DFT results

SrNbO3 (Cmcm); r²SCAN; cell volume (20 atoms): 272.0 Å³
orthorhombic Hf2MoAs6 (C222); r²SCAN; cell volume (18 atoms): 312.3 Å³; volume per atom: 17.35 Å³
orthorhombic EuZnAl3 (F222); PBEsol; cell volume (Z = 4): 394.5 Å³
orthorhombic TiNbSiGe (Pmm2); r²SCAN; cell volume (4 atoms): 63.27 Å³
tetragonal Sr4PdPt (P4/mmm); r²SCAN; cell volume (Z = 1): 202.6 Å³; volume per atom: 33.77 Å³
orthorhombic Ta2C (Pnnm); r²SCAN+D3(BJ)+SOC; cell volume: 81.70 Å³; number of formula units Z: 2
monoclinic Zr3CN2 (C2/m); r²SCAN; cell volume (Z = 2): 148.9 Å³
trigonal Ca3Cu2Zn2P4 (P-3m1); vdW-DF2; cell volume (11 atoms): 224.3 Å³
InGa3O6 (R3); SevenNet-l3i5+D3(BJ) (machine-learned potential); cell volume (hexagonal axes): 318.7 Å³; number of formula units Z: 3
monoclinic Al4N3P (Cm); PET-MAD-S 1.6 (machine-learned potential); cell volume: 201.5 Å³; number of atoms in the cell: 16
monoclinic HfSe3 (P2_1/m); rev-vdW-DF2; cell volume: 187.1 Å³; number of atoms in the cell: 8
rhombohedral InAl3BP5 (R3m); PET-MAD-S 1.6 (machine-learned potential); cell volume (hexagonal axes, 30 atoms): 593.1 Å³
La3Sc3Tl2C2 (P-4m2); PBEsol; cell volume (10 atoms): 226.8 Å³
monoclinic MgCd4S3Te2 (Cm); PET-OMAD-S (machine-learned potential); cell volume: 560.6 Å³; number of formula units Z: 2
FeRh4ZnSn2 (P4/mmm); MACE-MPA-0 (machine-learned potential) (remark: not the ground state); cell volume: 122.9 Å³; number of formula units Z: 1
tetragonal TiV2Mn3 (P4/mmm); PBEsol; cell volume (Z = 1): 71.00 Å³
hexagonal PdNiP (P-62m); rVV10; cell volume: 118.1 Å³; number of atoms in the cell: 9
tetragonal In5SbAs4 (I4/mmm); LDA; cell volume: 465.6 Å³; number of formula units Z: 2
cubic Ti7SiN8 (Fm-3m); r²SCAN; cell volume (Z = 4): 593.3 Å³
rhombohedral NaRhBr6 (R-3); r²SCAN; cell volume (hexagonal axes): 662.3 Å³; number of formula units Z: 3
triclinic YCoTiI7 (P-1); r²SCAN+U+rVV10; cell volume: 751.2 Å³; number of formula units Z: 2
monoclinic CaAg8Zn2 (C2/m); r²SCAN; cell volume: 389.0 Å³; number of formula units Z: 2; volume per atom: 17.68 Å³
PbHg3SSe3 (P3m1); r²SCAN; cell volume (Z = 1): 247.5 Å³; volume per atom: 30.94 Å³
CsAuH2 (R-3m); PET-MAD-S 1.6 (machine-learned potential) (remark: doubtful: it relaxed to a cell whose proportions differ from the given one's by over 8%); cell volume (hexagonal axes): 328.2 Å³; number of formula units Z: 3
cubic Mg3Cd5C4 (P-43m); r²SCAN; cell volume: 182.1 Å³; number of formula units Z: 1
monoclinic CdMnWI7 (C2); r²SCAN+U+rVV10; cell volume (40 atoms): 1463 Å³
cubic Na3SF (Pm-3m); r²SCAN; cell volume (5 atoms): 84.20 Å³; volume per atom: 16.84 Å³
Sr4TiV3O12 (C2/m); PBE+U; cell volume: 482.4 Å³; number of formula units Z: 2; volume per atom: 12.06 Å³
Y(CO3)(OH) (P212121); r²SCAN; cell volume (28 atoms): 285.0 Å³; volume per atom: 10.18 Å³
monoclinic Mg2PdGa6 (C2/m); r²SCAN; cell volume: 315.9 Å³; number of formula units Z: 2
tetragonal Cr4MgGa (P4/nmm); PBEsol (remark: not the ground state; doubtful); cell volume (12 atoms): 157.1 Å³; volume per atom: 13.09 Å³
trigonal Nd2Hg7 (P-3m1); r²SCAN; cell volume: 220.4 Å³; number of formula units Z: 1